DFT results

compound	space group	functional	remark	result
HfMoCN	P3m1, trigonal	PET-OMAD-S (machine-learned potential)	without LO-TO splitting	highest optical phonon frequency at Γ 706 cm⁻¹
WS2 with 5% MoS2, doped with 10^20.6 cm⁻³ Ta, grown at 800 °C with anion share 1 and 10^−4 bar of hydrogen, annealed at 675 °C	-	VASP (PBEsol)	hydrogen from H2 or its compound with the anion, whichever gives it the lower chemical potential	log10 of the p-type carrier density in 1/cm³ 20.60; acceptor depth 0.109 eV; thermodynamic supersaturation 0.113 eV